Calculated properties

crystal & space group & theory & result \\
\hline
Cu$_2$CaGe$_2$ & P4/nmm & DFT (r2SCAN) & avg. Bader charge (Ca) 1.41 e; avg. Bader charge (Cu) -0.27 e; avg. Bader charge (Ge) -0.44 e \\
HgLi$_2$GeSe$_4$ & I-42m & r²SCAN+rVV10 & avg. Bader charge (Li) 0.87 e; avg. Bader charge (Hg) 0.44 e; avg. Bader charge (Ge) 1.09 e; avg. Bader charge (Se) -0.82 e \\
C$_{20}$H$_{18}$Cr & P2$_1$/c & r²SCAN+rVV10 & avg. Bader charge (Cr) 1.21 e; avg. Bader charge (C) -0.10 e; avg. Bader charge (H) 0.05 e \\
FeCs$_2$I$_4$ & P2$_1$/m & r²SCAN+U+rVV10 & avg. Bader charge (Cs) 0.83 e; avg. Bader charge (Fe) 1.01 e; avg. Bader charge (I) -0.67 e \\
corundum-type thallium(III) oxide & - & DFT (r2SCAN) & avg. Bader charge (Tl) 1.60 e; avg. Bader charge (O) -1.07 e \\
Bi$_5$Ba$_3$ & Fdd2 & r²SCAN+rVV10 & avg. Bader charge (Ba) 1.26 e; avg. Bader charge (Bi) -0.76 e \\
AuAgO$_2$ & I4$_1$22 & DFT (r2SCAN) & avg. Bader charge (Ag) 0.74 e; avg. Bader charge (Au) 1.02 e; avg. Bader charge (O) -0.88 e \\
CuRh$_9$W$_2$ & P4/mmm & DFT (r2SCAN) & avg. Bader charge (W) 1.16 e; avg. Bader charge (Rh) -0.28 e; avg. Bader charge (Cu) 0.21 e \\
TiCaSi$_2$O$_7$ & C2 & DFT (r2SCAN) & avg. Bader charge (Ca) 1.63 e; avg. Bader charge (Ti) 2.43 e; avg. Bader charge (Si) 3.32 e; avg. Bader charge (O) -1.53 e \\
K2ReO4 & C2/m & DFT (r2SCAN) & avg. Bader charge (K) 0.87 e; avg. Bader charge (Re) 2.57 e; avg. Bader charge (O) -1.08 e \\
C16H15N3O & P21 & r²SCAN+rVV10 & avg. Bader charge (C) 0.11 e; avg. Bader charge (H) 0.07 e; avg. Bader charge (O) -1.20 e; avg. Bader charge (N) -0.53 e \\
Y$_4$O & Pm-3m & DFT (r2SCAN) & avg. Bader charge (Y) 0.40 e; avg. Bader charge (O) -1.60 e \\